{"formula": "CrAgP2S6", "sg": "P2/c, No. 13", "xc": "r2SCAN+rVV10", "unit-cell volume [Å³]": 405.4, "number of formula units Z": 2}
{"formula": "Zn2MgSb2", "sg": "P-3m1, No. 164", "xc": "DFT-r2SCAN", "unit-cell volume [Å³]": 117.2, "number of atoms in the cell": 5}
{"formula": "CSi9", "sg": "R3m, No. 160", "xc": "DFT-r2SCAN", "unit-cell volume (hexagonal axes) [Å³]": 546.4, "number of atoms in the cell": 30}
{"formula": "Cd4Hg2Se2TeS3", "sg": "C2", "xc": "DFT-PBEsol", "unit-cell volume (24 atoms) [Å³]": 659.3}
{"formula": "VHfS2Te2", "sg": "P-3m1, No. 164", "xc": "rVV10", "unit-cell volume (Z = 1) [Å³]": 141.6}
{"formula": "MnSiN2", "sg": "Cm, No. 8", "xc": "DFT-PBEsol", "unit-cell volume [Å³]": 75.64, "number of formula units Z": 2, "volume per atom [Å³]": 9.456}
{"formula": "RuTiP", "sg": "P-62m, No. 189", "xc": "DFT-r2SCAN", "unit-cell volume (9 atoms) [Å³]": 122.9}
{"formula": "cubic perovskite CsHgF3", "sg": "Pm-3m", "xc": "PBE+D4", "unit-cell volume (Z = 1) [Å³]": 101.4}
{"formula": "MgGeAs2", "sg": "P3m1", "xc": "PET-MAD-S 1.6 (machine-learned potential)", "unit-cell volume [Å³]": 101.2, "number of formula units Z": 1}
{"formula": "V2ZnMg2O8", "sg": "P2_1, No. 4", "xc": "DFT-HSE06", "unit-cell volume [Å³]": 351.8, "number of formula units Z": 2, "volume per atom [Å³]": 13.53}
{"formula": "Bi2PbO6", "sg": "P-31m, No. 162", "xc": "DFT-r2SCAN", "unit-cell volume (9 atoms) [Å³]": 144.7, "volume per atom [Å³]": 16.07}
{"formula": "Fe5Ta3", "sg": "R32, No. 155", "xc": "DFT-r2SCAN", "unit-cell volume (hexagonal axes) [Å³]": 333.9, "number of formula units Z": 3}